Q: What does r²SCAN+D3(BJ) give for P2TeSeS (C2/m) (remark: doubtful: it includes the strain energy of another functional's geometry)?
A: The heat of formation is 0.04 eV per atom.

Task: estimate the r²SCAN+rVV10 shifted to the HSE06 gap result for Cs2CaCe2S6 (C2/m).
Answer: calculated energy difference ΔE (absorption onset minus band gap) 0.20 eV, lowest photon energy with direct absorption coefficient α_dir ≥ 10 μm⁻¹ 2.75 eV, direct-transition absorption coefficient α(589 nm) 0.00 per μm and ideal solar cell efficiency for a 0.5 μm thick absorber with direct absorption only 8.9 %

Q: What does r²SCAN give for Zr3PdPt2ZnAl2 (Amm2)?
A: The real part of the dielectric function at 633 nm is 2.1 and the absorptive part ε2 of the complex permittivity for 633 nm light is 31.

Q: What does HSE give for RbCuO (I4/mmm)?
A: The calculated E_gap is 2.75 eV.

Task: estimate the r²SCAN+rVV10 shifted to the HSE06 gap result for tetragonal K2TeBr6.
Answer: lowest photon energy with direct absorption coefficient α_dir ≥ 1 μm⁻¹ 2.97 eV, calculated energy difference ΔE (absorption onset minus band gap) 0.26 eV, lowest photon energy with direct absorption coefficient α_dir ≥ 10 μm⁻¹ 3.03 eV, direct-transition absorption coefficient α(589 nm) 0.00 per μm and ideal solar cell efficiency for a 0.5 μm thick absorber with direct absorption only 4.4 %

Task: estimate the MACE-MPA-0 (machine-learned potential) result for Zn3Ga5 (R-3m) (remark: without LO-TO splitting).
Answer: highest Γ-point phonon frequency 182 cm^-1

Q: What does r²SCAN+rVV10 give for C13H14Cl2N4OZn (P2/c)?
A: The CB effective mass me* at 5° from the a* direction is 1.9 m₀ and the electron effective mass along [010] is 9.5 m₀.

Task: estimate the r²SCAN+D3(BJ)-ATM result for ScAsS4 (P-1) (remark: doubtful).
Answer: orientationally averaged effective hole mass (harmonic average) 1.581 m₀

Q: What does r²SCAN+rVV10 give for ordered Ba0.5Sr0.5Ni2 (Immm)?
A: The volume per atom is 20.4 Å3/atom.

Q: What does r²SCAN give for NbNi6Si (Pm-3m)?
A: The heat of formation is -0.30 eV per atom.

Task: estimate the GW (G0W0 from r²SCAN) result for Sr2Nb2O7 (Cmcm).
Answer: calculated direct gap Eg^dir 4.22 eV, Z factor at the valence band edge 0.75, Z_CBM 0.79, calculated Eg^SOC 4.20 eV and calculated smallest direct gap including spin–orbit coupling (SOC) 4.22 eV
When Sr2Nb2O7 ((110) layered perovskite, Cmc21) is measured, the band gap is 4.1 eV. When Sr2Nb2O7 (layered perovskite, Cmc21) is measured, the band gap is 4.0 eV.

Q: What does r²SCAN give for NiRu2Pt (Pmm2)?
A: The EFG Vzz (Ni) is 2.15 ×10²¹ V/m², the quadrupole asymmetry parameter for nickel is 0.47, the Ni quadrupolar coupling magnitude is 8.42 MHz and the highest Ni NQR frequency is 4.36 MHz.

Q: What does MGGAC give for silver incorporated on the palladium sublattice (site 2 of 3) in La2ScPd4Sb3 (P-4m2) (Ag doping level: 12.5%)?
A: The DOS near EF (about ±0.4 eV) is 0.459 states/eV per atom.

Q: What does r²SCAN give for In2S3 (I41md)?
A: The powder SHG coefficient is 3.64 pm/V, the maximum SHG coefficient d for parallel pump and harmonic polarizations is 8.69 pm/V and the Miller's delta is 0.089 pm/V.

Q: What does GW (G0W0 from HSE06) give for AlAsO4 (Cmcm)?
A: The calculated E_gap is 6.62 eV.

Task: estimate the r²SCAN result for Li4Ba3As4 (Immm) (at 600 K).
Answer: lattice thermal conductivity κL in the a direction 0.94 W/mK, lattice thermal conductivity along the b axis 0.78 W/mK and c-axis lattice thermal conductivity 0.55 W/mK